Computed values

Task: estimate the AM05 result for ZnAu₂Al [P4/mmm, no. 123].
Answer: density of states within about 0.2 eV of the Fermi level 0.216 states/eV per atom and mean Fermi velocity 13.23 10⁵ m/s

Q: What does r²SCAN give for Ti₄Mo₃ [I4/mmm, no. 139]?
A: The density of states within about 0.2 eV of the Fermi level is 1.366 states/eV per atom.

Task: estimate the v2-sregTM result for the (10-10) surface of Mg3La3IrPd2 [P-62m] (6.5 Å film).
Answer: density of states within about 0.2 eV of the Fermi level 0.717 states/eV per atom

Task: estimate the PBEsol result for RuNi₅ [Amm2, no. 38] ((010)-plane biaxial strain: +2.4%).
Answer: density of states within about 0.2 eV of the Fermi level 1.751 states/eV per atom, spin polarisation near the Fermi level -49.54 %, largest spin moment on one atom 0.774 μB, energy relative to the unstrained cell 14.84 meV/atom and mean in-plane stress, positive in tension 8.989 GPa

Task: estimate the HISS result for YAlSi₂ [P3̄m1, no. 164].
Answer: density of states within about 0.2 eV of the Fermi level 0.240 states/eV per atom

Task: estimate the PBEsol result for LuNiSiN [P4/nmm].
Answer: density of states within about 0.2 eV of the Fermi level 0.311 states/eV per atom, shear modulus (Hill average) 77.97 GPa, Young's modulus (Hill average) 202.9 GPa, elastic constant C11 208.6 GPa, elastic constant C12 143.0 GPa and elastic constant C13 126.6 GPa